Simulation summary

[r2SCAN+rVV10] Cu1 Ga1 Hg2 Se4 (I-4): copper electric field gradient (Vzz) = -0.64 ×10²¹ V/m², EFG asymmetry parameter η at the Cu site = 0.00, magnitude of the Cu quadrupole coupling constant = 3.38 MHz, highest nuclear quadrupole resonance frequency of copper = 1.69 MHz, gallium electric field gradient (Vzz) = -0.60 ×10²¹ V/m², EFG asymmetry parameter η at the Ga site = 0.00
[r2SCAN] Ag1 Ir1 O6 Te1 (P-31c): tellurium electric field gradient (Vzz) = 7.81 ×10²¹ V/m², EFG asymmetry parameter η at the Te site = 0.00, oxygen electric field gradient (Vzz) = -10.7 ×10²¹ V/m², EFG asymmetry parameter η at the O site = 0.61
[r2SCAN] Bi1 S6 Y3 (P21/m): bismuth electric field gradient (Vzz) = -10.9 ×10²¹ V/m², EFG asymmetry parameter η at the Bi site = 0.20, magnitude of the Bi quadrupole coupling constant = 111 MHz, highest nuclear quadrupole resonance frequency of bismuth = 18.4 MHz
[r2SCAN+rVV10] Ag1 Cl2 K5 O2 (Cmmm): chlorine electric field gradient (Vzz) = -1.01 ×10²¹ V/m², EFG asymmetry parameter η at the Cl site = 0.42, magnitude of the Cl quadrupole coupling constant = 1.99 MHz, highest nuclear quadrupole resonance frequency of chlorine = 1.02 MHz
[r2SCAN] S8 Ta4 W1 (P63/mmc): tungsten electric field gradient (Vzz) = -4.12 ×10²¹ V/m², EFG asymmetry parameter η at the W site = 0.31
[r2SCAN] Cd4 F12 K3 (Im-3): fluorine electric field gradient (Vzz) = 11.8 ×10²¹ V/m², EFG asymmetry parameter η at the F site = 0.06
[r2SCAN] Ir1 Li1 Na2 O4 (P2/m): lithium electric field gradient (Vzz) = 0.057 ×10²¹ V/m², magnitude of the Li quadrupole coupling constant = 0.055 MHz, highest nuclear quadrupole resonance frequency of lithium = 0.029 MHz
[r2SCAN+rVV10] C26H22Br2N2O4 (P-1): nitrogen electric field gradient (Vzz) = -7.56 ×10²¹ V/m², EFG asymmetry parameter η at the N site = 0.16, magnitude of the N quadrupole coupling constant = 3.74 MHz, highest nuclear quadrupole resonance frequency of nitrogen = 2.95 MHz, bromine electric field gradient (Vzz) = 73.2 ×10²¹ V/m², EFG asymmetry parameter η at the Br site = 0.07
[r2SCAN+rVV10] SrCu2SnSe4 (I222): strontium electric field gradient (Vzz) = 1.49 ×10²¹ V/m², EFG asymmetry parameter η at the Sr site = 0.50, magnitude of the Sr quadrupole coupling constant = 11.0 MHz, highest nuclear quadrupole resonance frequency of strontium = 1.79 MHz, copper electric field gradient (Vzz) = -7.75 ×10²¹ V/m², EFG asymmetry parameter η at the Cu site = 0.18
[r2SCAN+U] Cu7 Mg1 O20 Y8 (P1): magnesium electric field gradient (Vzz) = 2.25 ×10²¹ V/m², EFG asymmetry parameter η at the Mg site = 0.38, magnitude of the Mg quadrupole coupling constant = 10.8 MHz, highest nuclear quadrupole resonance frequency of magnesium = 3.16 MHz
[r2SCAN+rVV10] Ba2LaZnSe5 (Cmc21): lanthanum electric field gradient (Vzz) = -8.67 ×10²¹ V/m², EFG asymmetry parameter η at the La site = 0.35, magnitude of the La quadrupole coupling constant = 43.2 MHz, highest nuclear quadrupole resonance frequency of lanthanum = 9.14 MHz, zinc electric field gradient (Vzz) = 2.28 ×10²¹ V/m², EFG asymmetry parameter η at the Zn site = 0.61
[r2SCAN] Pd1 Rh3 Sn2 (Cmmm): palladium electric field gradient (Vzz) = 2.54 ×10²¹ V/m², EFG asymmetry parameter η at the Pd site = 0.74, magnitude of the Pd quadrupole coupling constant = 40.5 MHz, highest nuclear quadrupole resonance frequency of palladium = 11.2 MHz, tin electric field gradient (Vzz) = -4.24 ×10²¹ V/m², EFG asymmetry parameter η at the Sn site = 0.02
[r2SCAN+rVV10] vanadium(IV) sulfide (R-3m): vanadium electric field gradient (Vzz) = -5.30 ×10²¹ V/m², EFG asymmetry parameter η at the V site = 0.00, magnitude of the V quadrupole coupling constant = 6.66 MHz, highest nuclear quadrupole resonance frequency of vanadium = 1.43 MHz, sulfur electric field gradient (Vzz) = -4.23 ×10²¹ V/m², EFG asymmetry parameter η at the S site = 0.00
[r2SCAN] Ga1 Ni2 V1 (P4/mmm): nickel electric field gradient (Vzz) = -2.20 ×10²¹ V/m², EFG asymmetry parameter η at the Ni site = 0.00, magnitude of the Ni quadrupole coupling constant = 8.62 MHz, highest nuclear quadrupole resonance frequency of nickel = 4.31 MHz, vanadium electric field gradient (Vzz) = 0.51 ×10²¹ V/m², EFG asymmetry parameter η at the V site = 0.00
[r2SCAN+rVV10] Fr2 Li1 Ta1 Te4 (Fddd): francium electric field gradient (Vzz) = 12.0 ×10²¹ V/m², EFG asymmetry parameter η at the Fr site = 0.98, lithium electric field gradient (Vzz) = -0.055 ×10²¹ V/m², EFG asymmetry parameter η at the Li site = 0.20, magnitude of the Li quadrupole coupling constant = 0.053 MHz, highest nuclear quadrupole resonance frequency of lithium = 0.027 MHz
[r2SCAN] barium gallate (P6322): barium electric field gradient (Vzz) = -15.7 ×10²¹ V/m², EFG asymmetry parameter η at the Ba site = 0.00, magnitude of the Ba quadrupole coupling constant = 89.4 MHz, highest nuclear quadrupole resonance frequency of barium = 44.7 MHz, gallium electric field gradient (Vzz) = 2.42 ×10²¹ V/m², EFG asymmetry parameter η at the Ga site = 0.00
[r2SCAN] Y5Ir2In (I4/mcm): indium electric field gradient (Vzz) = -1.10 ×10²¹ V/m², EFG asymmetry parameter η at the In site = 0.00, magnitude of the In quadrupole coupling constant = 20.4 MHz, highest nuclear quadrupole resonance frequency of indium = 3.41 MHz
[r2SCAN] C1 Sn2 Ti4 (I4/mmm): tin electric field gradient (Vzz) = -2.56 ×10²¹ V/m², EFG asymmetry parameter η at the Sn site = 0.00, carbon electric field gradient (Vzz) = 0.71 ×10²¹ V/m², EFG asymmetry parameter η at the C site = 0.00
[r2SCAN+rVV10] Ba2MnAlTe5 (Cmc21): manganese electric field gradient (Vzz) = 1.97 ×10²¹ V/m², EFG asymmetry parameter η at the Mn site = 0.78, magnitude of the Mn quadrupole coupling constant = 15.7 MHz, highest nuclear quadrupole resonance frequency of manganese = 4.32 MHz, aluminum electric field gradient (Vzz) = 1.08 ×10²¹ V/m², EFG asymmetry parameter η at the Al site = 0.69
[r2SCAN] Cu2 Ni1 (Cmcm): nickel electric field gradient (Vzz) = -0.37 ×10²¹ V/m², EFG asymmetry parameter η at the Ni site = 0.44, magnitude of the Ni quadrupole coupling constant = 1.43 MHz, highest nuclear quadrupole resonance frequency of nickel = 0.739 MHz, copper electric field gradient (Vzz) = -0.20 ×10²¹ V/m², EFG asymmetry parameter η at the Cu site = 0.61
[r2SCAN] Ag2 Ga3 (P-3m1): silver electric field gradient (Vzz) = 1.33 ×10²¹ V/m², EFG asymmetry parameter η at the Ag site = 0.00
[r2SCAN] scheelite-type CsTcO4 (I41/a): cesium electric field gradient (Vzz) = -4.33 ×10²¹ V/m², EFG asymmetry parameter η at the Cs site = 0.00, magnitude of the Cs quadrupole coupling constant = 0.359 MHz, highest nuclear quadrupole resonance frequency of cesium = 0.077 MHz, technetium electric field gradient (Vzz) = 0.76 ×10²¹ V/m², EFG asymmetry parameter η at the Tc site = 0.00
[r2SCAN] Au2SbTe (R3m): antimony electric field gradient (Vzz) = 4.28 ×10²¹ V/m², EFG asymmetry parameter η at the Sb site = 0.00, magnitude of the Sb quadrupole coupling constant = 56.3 MHz, highest nuclear quadrupole resonance frequency of antimony = 16.9 MHz, tellurium electric field gradient (Vzz) = 11.8 ×10²¹ V/m², EFG asymmetry parameter η at the Te site = 0.00
[r2SCAN] Cu2 Pd1 Y3 (P4/mmm): palladium electric field gradient (Vzz) = -1.79 ×10²¹ V/m², EFG asymmetry parameter η at the Pd site = 0.00, magnitude of the Pd quadrupole coupling constant = 28.6 MHz, highest nuclear quadrupole resonance frequency of palladium = 8.58 MHz, copper electric field gradient (Vzz) = 0.60 ×10²¹ V/m², EFG asymmetry parameter η at the Cu site = 0.00
[r2SCAN] cubic tetranickel nitride: nitrogen electric field gradient (Vzz) = 0.03 ×10²¹ V/m²
[r2SCAN] Al1 Ru1 Ti6 (C2/m): ruthenium electric field gradient (Vzz) = 3.81 ×10²¹ V/m², EFG asymmetry parameter η at the Ru site = 0.81, magnitude of the Ru quadrupole coupling constant = 42.3 MHz, highest nuclear quadrupole resonance frequency of ruthenium = 11.5 MHz, aluminum electric field gradient (Vzz) = 0.50 ×10²¹ V/m², EFG asymmetry parameter η at the Al site = 0.99
[r2SCAN] TaFeIr2 (P4/mmm): tantalum electric field gradient (Vzz) = -5.62 ×10²¹ V/m², EFG asymmetry parameter η at the Ta site = 0.00, magnitude of the Ta quadrupole coupling constant = 431 MHz, highest nuclear quadrupole resonance frequency of tantalum = 92.4 MHz, iron electric field gradient (Vzz) = 8.63 ×10²¹ V/m², EFG asymmetry parameter η at the Fe site = 0.00
[r2SCAN+rVV10] In1 K2 Te4 Tl1 (I-42m): potassium electric field gradient (Vzz) = 1.12 ×10²¹ V/m², EFG asymmetry parameter η at the K site = 0.29, magnitude of the K quadrupole coupling constant = 1.63 MHz, highest nuclear quadrupole resonance frequency of potassium = 0.827 MHz, thallium electric field gradient (Vzz) = -5.62 ×10²¹ V/m², EFG asymmetry parameter η at the Tl site = 0.00
[r2SCAN] Co3 In2 Mg1 (P4/mmm): magnesium electric field gradient (Vzz) = 0.40 ×10²¹ V/m², EFG asymmetry parameter η at the Mg site = 0.63, magnitude of the Mg quadrupole coupling constant = 1.91 MHz, highest nuclear quadrupole resonance frequency of magnesium = 0.536 MHz, indium electric field gradient (Vzz) = 1.46 ×10²¹ V/m², EFG asymmetry parameter η at the In site = 0.84
[r2SCAN+rVV10] C7H3NO5W (P21/c): tungsten electric field gradient (Vzz) = 16.4 ×10²¹ V/m², EFG asymmetry parameter η at the W site = 0.08, nitrogen electric field gradient (Vzz) = -4.50 ×10²¹ V/m², EFG asymmetry parameter η at the N site = 0.03, magnitude of the N quadrupole coupling constant = 2.22 MHz, highest nuclear quadrupole resonance frequency of nitrogen = 1.69 MHz
[r2SCAN] Mg2GaGe (Amm2): gallium electric field gradient (Vzz) = -3.07 ×10²¹ V/m², EFG asymmetry parameter η at the Ga site = 0.25, magnitude of the Ga quadrupole coupling constant = 12.7 MHz, highest nuclear quadrupole resonance frequency of gallium = 6.41 MHz, germanium electric field gradient (Vzz) = 1.70 ×10²¹ V/m², EFG asymmetry parameter η at the Ge site = 0.20
[r2SCAN] Ba3 Ge1 O5 (P-43m): barium electric field gradient (Vzz) = -9.81 ×10²¹ V/m², EFG asymmetry parameter η at the Ba site = 0.00, magnitude of the Ba quadrupole coupling constant = 56.0 MHz, highest nuclear quadrupole resonance frequency of barium = 28.0 MHz, germanium electric field gradient (Vzz) = 0.00 ×10²¹ V/m²